| compound | space group | case | functional | remark | result |
|---|---|---|---|---|---|
| Mg2GeSiN4 | Pmn21 | Li on Mg's site, in the growth that favours it most | r²SCAN with HSE06 band edges | further charges may be stable | formation energy (EF = Eg/2) 1.23 eV |
| CaYAuTe3 | Pnma | - | r²SCAN+rVV10 | - | ⟨q_Bader⟩(Ca) 1.48 e; ⟨q_Bader⟩(Y) 1.85 e; ⟨q_Bader⟩(Au) -0.40 e; ⟨q_Bader⟩(Te) -0.98 e |
| PbSnCl6 | R-3 | - | r²SCAN+rVV10 | - | closest Sn–Cl contact distance 2.45 angstrom; closest Pb–Cl contact distance 2.91 angstrom |
| La2CoPtC | P4/mmm | - | r2SCAN | - | E_form -0.6 eV/atom |
| V(SO4)2 | C2/m | at 300 K | r²SCAN+U+rVV10 | - | median phonon group velocity (heat-carrying modes, κ_max direction) 3.6 km/s |
| Rb8Br3Cl4 | C2/m | - | r²SCAN+rVV10 | - | interstitial electron count per f.u. 0.47 |
| Hg2TeO3 | Pma2 | - | r²SCAN+rVV10 | has imaginary modes | most negative phonon frequency -123 cm-1; phonon cutoff frequency 737 cm-1; ωLO,max at Γ 735 cm-1 |
| In0.1875Ga0.8125As0.8125Sb0.1875/GaSb0.375As0.625 heterojunction, strained to AlP0.4375Sb0.5625 (001) | - | - | HSE06 with spin–orbit coupling | - | conduction band offset of GaSb0.375As0.625 with respect to In0.1875Ga0.8125As0.8125Sb0.1875 0.225 eV; valence band offset of In0.1875Ga0.8125As0.8125Sb0.1875 with respect to GaSb0.375As0.625 -0.161 eV; theoretical bandgap of In0.1875Ga0.8125As0.8125Sb0.1875 0.630 eV; theoretical bandgap of GaSb0.375As0.625 0.693 eV |